Simulation summary

Q: What does r2SCAN meta-GGA give for Cu$_{3}$NbSe$_{3}$S (R3m, No. 160)?
A: The max. EO coefficient r$_{ij}$ is 0.96 pm/V, the maximum electro-optic figure of merit n³r is 17.0 pm/V and the highest n³r normalized by the relative permittivity in the field direction is 2.41 pm/V.